Computed values

tetragonal calcium copper germanide (CaCu₂Ge₂) [P4/nmm] | r²SCAN | hull distance: 46 meV per atom | atomisation energy per atom: 3.89 eV per atom | total DOS at the Fermi energy: 0.35 per eV per atom | bare Sommerfeld coefficient: 4.10 mJ/(mol K²) | crystal density: 6.02 g/cm^3
tetragonal lanthanum palladium copper germanide (La₂PdCu₃Ge₄) [P4̄m2] | r²SCAN | hull distance: 36 meV per atom | atomisation energy per atom: 4.55 eV per atom | total DOS at the Fermi energy: 0.37 per eV per atom | bare Sommerfeld coefficient: 8.7 mJ/(mol K²) | crystal density: 7.78 g/cm^3